r²SCAN run on WNi6Al [P4/mmm] finished: unit cell volume (8 atoms) = 90.32 Å³, volume per atom = 11.29 Å³
PBEsol+U run on Pb2SnTiO6 [Fm-3m] finished: cell volume (40 atoms) = 516.6 Å³
MACE-MPA-0 (machine-learned potential) run on Pt3Al7 [Im-3m] finished: conventional cell volume (40 atoms) = 673.8 Å³, volume per atom = 16.84 Å³
PBE+U run on Ca4Cr6MoO16 [Fmm2, no. 42] finished: cell volume V = 1833 Å³, number of atoms in the cell = 108
r²SCAN+D3(BJ)-ATM run on Cs4GeI12Sn [R-3m, no. 166] finished: cell volume (hexagonal axes) = 2346 Å³, number of atoms in the cell = 54, volume per atom = 43.44 Å³
PET-OMat-S (machine-learned potential) run on Li5TlIn [R3m] finished: volume of the unit cell (hexagonal axes) = 392.1 Å³, number of formula units Z = 3
SevenNet-0 (machine-learned potential) run on Ba2GeO4 (dibarium germanate) [Pnma, no. 62] finished: conventional cell volume (Z = 4) = 496.8 Å³, volume per atom = 17.74 Å³
GGA-PBEsol run on SnSiO4 [Pc] finished: conventional cell volume = 200.5 Å³, number of formula units Z = 2